Calculations on orthorhombic TaVPt4Ni2 [C222] with PBEsol+DMFT yield a largest local d moment surviving at long times in the paramagnet of 0.548 Bohr magnetons, a largest unscreened (instantaneous) d-shell local moment of 1.968 Bohr magnetons and a quasiparticle mass renormalization of 1.419. With r²SCAN, we obtain for monoclinic BaMg2Zn2 [C2/m] an elastic constant C44 of 29.3 GPa, an elastic constant C55 of 16.0 GPa, an elastic constant C66 of 12.0 GPa, an elastic constant C15 of -2.7 GPa, an elastic constant C25 of 1.9 GPa and an elastic constant C35 of -7.1 GPa. Calculations on K2CuMgBr5 [Cmc21] with r2SCAN+rVV10 yield an electron effective mass along a of 0.29 m0, an effective electron mass in the c direction of 0.35 m0 and an electron effective mass along b of 0.38 m0. Calculations on tetragonal MgHfYAg [P4mm] with HSE06 (remark: doubtful: it includes the strain energy of another functional's geometry) yield a formation energy from the elements of -0.03 eV/atom.